Calculated properties

## NaLa(O2)2 (I41/a)
DFT (r2SCAN) results
E_f: -1.91 eV/atom

## lithium zinc vanadate (Ima2)
DFT (r2SCAN) results
E_f: -2.22 eV/atom

## ScRh3HgIn (P3m1)
DFT (r2SCAN) results
E_f: -0.60 eV/atom

## bismuth selenobromide (Pnma)
DFT (r2SCAN) results
E_f: -0.63 eV/atom

## RbHgBi (P63/mmc)
r2SCAN+rVV10 results
E_f: -0.38 eV/atom

## TiNbMo2 (P2/m)
MACE-MPA-0 (machine-learned potential) results
E_f: -0.09 eV/atom

## KPdTlAs2 (Cmcm)
r2SCAN+rVV10 results
E_f: -0.36 eV/atom

## Li4Ni3FeO8 (P-1)
r2SCAN+U results
E_f: -1.60 eV/atom

## barium zinc fluoride (I41/a)
r2SCAN+rVV10 results
E_f: -3.39 eV/atom

## SbIO6 (Pn-3)
r2SCAN+rVV10 results
E_f: -0.71 eV/atom

## GaAlI2Cl2 (Fmm2)
r2SCAN+D4 results
E_f: -1.06 eV/atom

## HfRuPtSi2 (I-4m2)
DFT (PBE) results
E_f: -0.76 eV/atom